Calculated properties

r²SCAN+rVV10 with HSE06 band edges run on MgCd3Te4 [Amm2], Li on Cd's site, site 4e at 0.5 0.25 0.25 finished: trap level E_t − E_v (0/-) = 0.07 eV, trap depth E_c − E_t (0/-) = 1.85 eV
r²SCAN+U run on NiCoF4 [Cmmm] finished: net spin moment = 0.2 μB/atom
HSE12s run on chalcopyrite-type CuPN2 finished: calculated energy gap = 3.6 eV
DFT (r2SCAN) run on antiperovskite Mn3AgN [Pm-3m, cubic] finished: unscreened Drude plasma frequency ħω_p = 2.72 eV, energy of the lowest-lying plasmon = 12.15 eV, solar absorptance α_s (opaque) = 55 %, VLT (10 nm film) = 28 %, average interband dielectric loss factor ε″ over the 800–2500 nm band = 15
DFT (r2SCAN) run on Zr2B [R3m] finished: average net Bader charge per Zr atom = 0.50 e, average net Bader charge per B atom = -0.95 e
DFT (LDA) run on Mg2HfO4 [Fd-3m, cubic], N_O center, 12.5% N finished: total spin magnetic moment of the cell = 1 μB, maximum spin magnetic moment on a single atom = 0.653 μB
DFT (r2SCAN) run on SrCoSn2 [Cmcm, orthorhombic] finished: average net Bader charge per Sr atom = 1.34 e, average net Bader charge per Co atom = -0.53 e, average net Bader charge per Sn atom = -0.40 e
MGGAC run on Co3Si [Pm-3m], -0.75% biaxial strain in the (111) plane finished: net spin moment = 1.2 μB/atom